{"compound": "WRh2Cu", "space_group": "I4/mmm", "method": "PET-OMat-S (machine-learned potential)", "unit-cell volume [Å³]": 111.5, "number of formula units Z": 2}
{"compound": "Ga2InAl5P6As2", "space_group": "P1", "method": "DFT (r2SCAN)", "volume of the unit cell [Å³]": 346.6, "number of atoms in the cell": 16, "volume per atom [Å³]": 21.66}